Q: What does HSE give for CrTiGeO6 [P42nm]?
A: The magnitude of the largest Cr magnetic moment within atomic spheres is 1.73 μ_B.

Task: estimate the r²SCAN result for Ca3Au7Sn4 [Imm2].
Answer: mean atomic volume 22.5 Å3/atom

Task: estimate the r²SCAN result for Gd2Ni2Cu [Immm].
Answer: ε2^inter(0.5 eV) 49, ε2^inter(0.75 eV) 40, ε2^inter(1 eV) 33, ε2^inter(1.25 eV) 27, ε2^inter(1.5 eV) 23 and ε2^inter(2 eV) 20

Q: What does GGA-PBEsol give for AuGa [P21/m]?
A: The mean bond length between the Ga site and its 7 nearest neighbours is 2.730 angstrom.